When α-Ga2O3 [R-3c] is calculated with DFT-PBE, the unit cell volume (hexagonal axes) is 302.6 Å³ and the number of formula units Z is 6.
We ran hybrid DFT (HSE06) on Ga2S2Te [I4_1md] and found that its unit cell volume (20 atoms) is 524.2 Å³.
We ran DFT (LDA) on face-centered cubic Rh and found that its unit cell volume is 53.12 Å³ and its number of atoms in the cell is 4.
When Zn3As2 [R-3] is calculated with DFT (r2SCAN), the unit cell volume (hexagonal axes, 60 atoms) is 1213 Å³ and the volume per atom is 20.22 Å³.
We ran DFT-PBEsol on TiIr4Ge3 [I4/mmm] and found that its unit cell volume is 231.4 Å³ and its number of formula units Z is 2.
When WFe3B4 [Pc] is calculated with MACE-MPA-0 (machine-learned potential), the unit cell volume (Z = 2) is 137.7 Å³.
We ran MACE-MPA-0 (machine-learned potential) on AuNi3 [C2/m] and found that its unit cell volume is 102.1 Å³, its number of formula units Z is 2 and its volume per atom is 12.76 Å³.
When RuZrI6 [P31m] is calculated with DFT (LDA), the unit cell volume (Z = 1) is 265.0 Å³.
When GeSi3C6 [Cm] is calculated with r2SCAN+SOC, the unit cell volume (20 atoms) is 195.4 Å³.
We ran DFT (r2SCAN) on Hf2CoIn [C2/m] and found that its unit cell volume is 308.3 Å³ and its number of atoms in the cell is 16.
When InLiSeTe [I2_12_12_1] is calculated with DFT-PBE, the unit cell volume is 485.5 Å³, the number of formula units Z is 4 and the volume per atom is 30.34 Å³.
When W2Si3Ge [Amm2] is calculated with MACE-MPA-0 (machine-learned potential), the unit cell volume (12 atoms) is 167.0 Å³.
We ran DFT (r2SCAN) on BeGeP2 [I-42d] and found that its unit cell volume (16 atoms) is 280.0 Å³ and its volume per atom is 17.50 Å³.
We ran DFT (r2SCAN) on Sc2CaO4 [Pnma] and found that its unit cell volume is 331.5 Å³ and its number of atoms in the cell is 28.
We ran DFT-PBEsol on ZnCdPdSc [F-43m] and found that its unit cell volume (16 atoms) is 270.0 Å³.
When AgBiOTe [P4/nmm] is calculated with DFT-PBEsol, the unit cell volume is 164.3 Å³ and the number of atoms in the cell is 8.